DFT results

## DyCu4In [F-43m]
PET-OMat-S (machine-learned potential) results
cell volume (24 atoms): 377.8 Å³
volume per atom: 15.74 Å³